Simulation summary

[r²SCAN+U] triclinic FeCu5O4 in P-1: cell volume V (40 atoms) = 551.2 Å³
[r²SCAN+rVV10] orthorhombic C6H4CrErNO6 in P212121: cell volume V (Z = 4) = 851.2 Å³
[r2SCAN] orthorhombic Zn5Se3Te2 in Imm2: cell volume V = 498.8 Å³, number of atoms in the cell = 20, volume per atom = 24.94 Å³
[PBEsol+D3(BJ)] In4PAs2Sb in Pmm2: cell volume V (8 atoms) = 223.1 Å³, volume per atom = 27.88 Å³
[r2SCAN] Ca2CuO4 in I4/mmm: cell volume V = 162.2 Å³, number of formula units Z = 2
[PET-OMAD-S (machine-learned potential)] monoclinic Ti2ZrHfO8 in Pm: cell volume V = 221.4 Å³, number of formula units Z = 1
[PBE] orthorhombic W2VSi6 in Fmmm: cell volume V (36 atoms) = 485.3 Å³
[r2SCAN] trigonal Sc2YON2 in P3m1: cell volume V (Z = 1) = 73.50 Å³
[PBEsol] monoclinic ZnSeO3 in P21/c: cell volume V (20 atoms) = 267.0 Å³
[r2SCAN] monoclinic AlGa2InO6 in P21/c: cell volume V = 443.2 Å³, number of formula units Z = 4, volume per atom = 11.08 Å³
[r²SCAN+rVV10] trigonal ScK2CsP2O8 in P-3m1: cell volume V (14 atoms) = 202.8 Å³
[r2SCAN] tetragonal PtW in P4/mmm: cell volume V = 30.69 Å³, number of formula units Z = 1
[PBEsol] Au3In4Sn in P4mm: cell volume V (Z = 1) = 173.6 Å³
[r²SCAN+rVV10] tetragonal MgAg2GeSe4 in I-4: cell volume V = 406.7 Å³, number of formula units Z = 2, volume per atom = 25.42 Å³
[LDA] WMoCSi in P3m1: cell volume V (4 atoms) = 48.51 Å³
[revTPSS] orthorhombic Sn2TiKO6 in Amm2: cell volume V (20 atoms) = 397.6 Å³, volume per atom = 19.88 Å³